## Mo2TcC [R-3m, rhombohedral]
DFT (r2SCAN) results
D_calc: 9.64 g cm⁻³
atomization energy per atom: 6.23 eV/atom
density of states at the Fermi level: 0.692 per eV per atom